First-principles data

| formula | symmetry | functional | result |
|---|---|---|---|
| Li$_{2}$BaSnO$_{4}$ (lithium barium tin oxide) | I$\bar{4}$2m, no. 121 | r2SCAN | volume of the unit cell (Z = 2) 224.1 Å³; volume per atom 14.00 Å³ |
| VPd$_{2}$Au intermetallic | I4/mmm, no. 139 | LDA | volume of the unit cell 114.3 Å³; number of formula units Z 2 |
| FrTl$_{3}$Br$_{8}$ (francium thallium bromide) | P$\bar{3}$m1, no. 164 | r2SCAN+rVV10 | volume of the unit cell 590.9 Å³; number of formula units Z 1 |
| terbium(III) hydride (TbH$_{3}$) | Pmmn, no. 59 | r2SCAN | volume of the unit cell (8 atoms) 71.44 Å³ |
| B2 ScIr | Pm-3m | r2SCAN | volume of the unit cell (Z = 1) 33.31 Å³ |
| Hg$_{2}$BC$_{2}$ | I4/mmm, no. 139 | optB86b-vdW | volume of the unit cell 140.5 Å³; number of formula units Z 2 |
| Cu$_{3}$BeO$_{4}$ (copper beryllium oxide) | P4$_{2}$/mmc, no. 131 | r2SCANh | volume of the unit cell 153.9 Å³; number of formula units Z 2 |
| HfTiSi$_{4}$ (hafnium titanium silicide) | C2/m, no. 12 | PET-OMAD-S (machine-learned potential) | volume of the unit cell 178.7 Å³; number of atoms in the cell 12 |
| MgAl$_{4}$As$_{4}$Te | Pmn2$_{1}$, no. 31 | r2SCAN+rVV10 | volume of the unit cell (20 atoms) 488.8 Å³ |
| tungsten diboride (WB$_{2}$) | R$\bar{3}$m, no. 166 | PBEsol | volume of the unit cell (hexagonal axes, 9 atoms) 85.09 Å³ |
| potassium manganate(VI) (K$_{2}$MnO$_{4}$) | Pnma, no. 62 | r2SCAN+U | volume of the unit cell (28 atoms) 457.5 Å³ |
| CdHgSTe | R3m, no. 160 | PBEsol | volume of the unit cell (hexagonal axes) 354.5 Å³; number of formula units Z 3; volume per atom 29.54 Å³ |
| YPtIn intermetallic | P$\bar{6}$2m, no. 189 | r2SCAN | volume of the unit cell 195.1 Å³; number of atoms in the cell 9 |
| YInSe$_{2}$ (yttrium indium selenide) | R3m, no. 160 | rVV10 | volume of the unit cell (hexagonal axes, 12 atoms) 352.1 Å³ |
| MgZnInBr$_{5}$ (magnesium zinc indium bromide) | C2/c, no. 15 | r2SCAN+rVV10 | volume of the unit cell 947.5 Å³; number of atoms in the cell 32 |
| TiPtGe (titanium platinum germanide) | P6$_{3}$mc, no. 186 | PET-OMAD-S (machine-learned potential) | volume of the unit cell (6 atoms) 95.28 Å³; volume per atom 15.88 Å³ |
| Ga4BP5 | I-4m2 | PBEsol | volume of the unit cell (Z = 2) 363.9 Å³ |
| alpha-cobalt sulphate | - | r2SCAN | volume of the unit cell (24 atoms) 266.4 Å³; volume per atom 11.10 Å³ |
| Ta$_{4}$PtAl$_{11}$ intermetallic | C222, no. 21 | PBE | volume of the unit cell 508.8 Å³; number of formula units Z 2; volume per atom 15.90 Å³ |
| Pt$_{4}$Cu$_{3}$In intermetallic | Im$\bar{3}$m, no. 229 | r2SCAN | volume of the unit cell (16 atoms) 231.2 Å³ |
| chalcopyrite magnesium silicon arsenide | I$\bar{4}$2d, no. 122 | r2SCAN | volume of the unit cell 373.9 Å³; number of atoms in the cell 16 |
| niobium mononitride (NbN) | Fm$\bar{3}$m, no. 225 | PBEsol | volume of the unit cell 83.90 Å³; number of formula units Z 4 |
| BaAgCl$_{6}$ (barium silver chloride) | R$\bar{3}$m, no. 166 | PBEsol | volume of the unit cell (hexagonal axes) 600.6 Å³; number of atoms in the cell 24 |
| Fe$_{17}$Pt$_{2}$ intermetallic | Fmmm, no. 69 | r2SCAN | volume of the unit cell (76 atoms) 942.4 Å³ |